{"formula": "HfOsWSe6", "sg": "P1", "case": "neutral Se vacancy", "xc": "HSE06+D3", "change in net spin moment caused by a single vacancy [μ_B]": 0.00}
{"formula": "Ti5TaC6", "sg": "C2/m", "case": "neutral carbon vacancy (V_C)", "xc": "r2SCAN", "change in net spin moment caused by a single vacancy [μ_B]": 0.00}
{"formula": "Ho2TeSe2", "sg": "Immm", "case": "neutral selenium vacancy (V_Se)", "xc": "r2SCAN+rVV10", "remark": "4f moments left out", "change in net spin moment caused by a single vacancy [μ_B]": 0.00}
{"formula": "Mg8Au6Al", "sg": "R-3", "case": "neutral magnesium vacancy (V_Mg)", "xc": "r2SCAN", "change in net spin moment caused by a single vacancy [μ_B]": 0.00}